{"formula": "ordered Hf0.5Zr0.5Ag4", "sg": "C2/m", "xc": "LDA", "unit cell volume (20 atoms) [Å³]": 337.8, "volume per atom [Å³]": 16.89}
{"formula": "W2AlInS8", "sg": "Cm", "xc": "r2SCAN", "unit cell volume [Å³]": 483.4, "number of atoms in the cell": 24}
{"formula": "NaLiB2C2", "sg": "P-6m2", "xc": "r2SCAN", "unit cell volume [Å³]": 102.1, "number of formula units Z": 2, "volume per atom [Å³]": 8.510}
{"formula": "Ba2AgAuAs2", "sg": "P-6m2", "xc": "r2SCAN", "unit cell volume [Å³]": 166.1, "number of formula units Z": 1}
{"formula": "K4Sr2TiP4", "sg": "Cc", "xc": "r²SCAN+rVV10", "unit cell volume [Å³]": 1304, "number of atoms in the cell": 44}
{"formula": "TlGdW2O8", "sg": "P-3m1", "xc": "r2SCAN", "unit cell volume (12 atoms) [Å³]": 239.4}
{"formula": "KLaTi2O6", "sg": "Imm2", "xc": "r2SCAN", "unit cell volume [Å³]": 238.1, "number of formula units Z": 2, "volume per atom [Å³]": 11.90}
{"formula": "SnCdZn2O4", "sg": "P3m1", "xc": "r2SCAN", "unit cell volume (Z = 1) [Å³]": 115.8}
{"formula": "Sb4AsPTeS3", "sg": "Cm", "xc": "HSE06+D3", "unit cell volume (Z = 2) [Å³]": 505.5, "volume per atom [Å³]": 25.27}
{"formula": "TlAgCdSe2", "sg": "P-3m1", "xc": "r²SCAN+rVV10", "unit cell volume [Å³]": 267.6, "number of formula units Z": 2, "volume per atom [Å³]": 26.76}
{"formula": "Li2CuRh3S6", "sg": "R-3", "xc": "r2SCAN", "unit cell volume (hexagonal axes, 36 atoms) [Å³]": 553.7}
{"formula": "Zr3MoSe6", "sg": "R-3", "xc": "N12", "unit cell volume (hexagonal axes, 30 atoms) [Å³]": 627.8}